Calculated properties

DD-r²SCANH predicts that Mg2Ga2S3Te2 (space group P-3m1, no. 164) (lattice fixed to that of Mg2Al2S3Te2) has a calculated band gap E_g of 2.38 eV.